Computed values

[LAK] Mg2SnSe4 (space group Fd-3m): unit-cell volume = 1422 Å³, number of atoms in the cell = 56, volume per atom = 25.40 Å³
[r²SCAN] InAlBP3 (space group Cm): unit-cell volume = 224.0 Å³, number of formula units Z = 2
[GGA-PBEsol] WC-type vanadium mononitride: unit-cell volume (Z = 1) = 16.71 Å³
[PBE+D3(BJ)] Bi8Te9 (space group R-3m, rhombohedral): unit-cell volume (hexagonal axes) = 1720 Å³, number of formula units Z = 3, volume per atom = 33.73 Å³
[SevenNet-0 (machine-learned potential)] Mg2BiSbO6 (space group R-3, rhombohedral): unit-cell volume (hexagonal axes) = 405.3 Å³, number of formula units Z = 3
[r²SCAN+rVV10] SbGaP2 (space group P3m1): unit-cell volume = 103.8 Å³, number of atoms in the cell = 4
[SevenNet-0 (machine-learned potential)] BaCoAgIn2 (space group I4mm, tetragonal): unit-cell volume = 255.3 Å³, number of formula units Z = 2
[r²SCAN+rVV10] inverse spinel magnesium orthostannate (space group Imma, orthorhombic): unit-cell volume = 319.8 Å³, number of atoms in the cell = 28